Simulation summary

| Formula | Space group | System | Functional | Remark | Result | experimental value |
|---|---|---|---|---|---|---|
| Cu6GeWS8 | P63mc | - | DFT-r2SCAN | - | maximum phonon frequency 441 cm⁻¹; mean vibrational frequency 213 cm⁻¹; Debye temperature ΘD based on the mean phonon frequency ⟨ω⟩ 408 K; largest phonon DOS gap 54 cm⁻¹; zero-point energy 39.6 meV per atom; specific heat at constant volume at 298 K 0.402 kJ/(kg K) | - |
| MgMn3Te4 | P-4m2 | - | r2SCAN+rVV10 and PBEsol+U | - | high-frequency relative permittivity 6.43; ε_ion 2.07; refractive index n 2.54; birefringence 0.015; below-bandgap Fresnel reflectance 0.189; αe 38.8 Å³ per formula unit | - |
| Al₂CaO₆Si | Cc | - | DFT-r2SCAN | - | modulus of elasticity in shear 89.4 GPa; tensile modulus 223 GPa; Poisson's ratio σ 0.25; mass density 3.44 g/cc; B 145 GPa; A^U 0.21 | Al2CaO6Si (diopside type, C2/c): density 3.435 g/cm³ (298 K, X-ray) |
| film of cubic RbH (100) on TiO₂ (100) (P4₂/mnm) | - | - | r2SCAN+rVV10 | - | separation work 0.290 J m-2; minimum interfacial distance 3.07 angstrom; interfacial dipole shift -1.81 eV | - |
| CaIn₂ | P6₃/mmc | - | r2SCAN with spin–orbit coupling | The undoped crystal's own electrons and holes change the coefficient by 10 μV/K or more up to 10²⁰ per cm³ at 300 K, up to 10²¹ at 600 K and up to 10²¹ at 900 K, and the second set's often at heavier doping and lower temperature too. Those values, of which some even have their sign reversed, hang on the overlap, and on giving electrons and holes the same relaxation time. r2SCAN can close a real gap. HSE06 gives these bands no gap | S (undoped, τ ∝ 1/DOS, 300 K) 4 uV/K; S (undoped, τ ∝ 1/DOS, 600 K) 3 uV/K; S (undoped, τ ∝ 1/DOS, 900 K) 2 uV/K | - |
| C₇H₇ClCuN | P2₁/c | - | r2SCAN+rVV10 | - | mean Bader charge on nitrogen atoms -1.33 e; mean Bader charge on hydrogen atoms 0.08 e; mean Bader charge on copper atoms 0.76 e; mean Bader charge on carbon atoms 0.10 e; mean Bader charge on chlorine atoms -0.67 e | - |
| half-Heusler CoHfSb | F-43m | - | AM05 | - | bulk elastic modulus 157 GPa | - |
| MoNiO₄ | Cmcm | - | r2SCAN+U shifted to the HSE06 gap | - | static refractive index n(0) 2.09; high-frequency relative permittivity 4.39; 589 nm refractive index 2.15; long-wavelength birefringence 0.052; birefringence at a wavelength of 589 nm 0.054; reciprocal dispersive power 26 | - |
| Cu2HgSiTe3Se | Cm | La on Hg's site, in the growth that favours it most | r2SCAN+rVV10 with HSE06 band edges | - | defect formation energy at the valence band maximum (q = +1) 1.68 eV; defect formation energy at the valence band maximum (q = 0) 2.38 eV | - |
| F-43m GaAs(110) on P21/c Ba3As14(010), fit 2 | - | - | r2SCAN+rVV10 | - | separation work 0.621 J m-2; minimum interfacial distance 2.53 angstrom; interfacial dipole shift 0.572 eV | - |
| C₁₆H₁₄Br₂S₂ | P1 | - | r2SCAN+rVV10 | - | E_above_hull 154 meV per atom; atomization energy per atom 4.85 eV atom⁻¹; mass density 1.90 g/cc | - |
| (010) AgCd₂GaS₄ surface | Pmn2₁ | outermost layer Cd₂S₂, subsurface GaS | DFT-r2SCAN | - | outward displacement of the outermost S atoms relative to the slab centre 0.16 angstrom; outward displacement of the outermost Cd atoms relative to the slab centre -0.63 angstrom | - |
| Ir₃O₈W | Immm | - | DFT-r2SCAN | - | average distance from W to its 6 nearest neighbors 1.953 angstrom | - |
| ye'elimite (Ca4Al6O12(SO4)) | I-43m | - | DFT-r2SCAN | - | max. electronic part of the linear EO coefficient r 0.26 pm/V; refractive index n 1.599 | Ca4Al6O12(SO4) (ye'elimite, I4132): refractive index 1.568 (at 589 nm) |
| NiGe on top of Cd₂SeTe (110) | - | - | r2SCAN with HSE06 band edges | this method failed a lab check: a barrier's change between two contacts on one III–V crystal; this method failed a lab check: a barrier's change between two nitrides or other such compounds on Si or Ge | ΦBn 0.01 eV; ΦBp 1.09 eV | - |
| FeSb₂Zr₅ | I4/mcm | - | r2SCAN with spin–orbit coupling | - | orbital contribution to the Fe magnetic moment with spins oriented along the c axis 0.042 μ_B | - |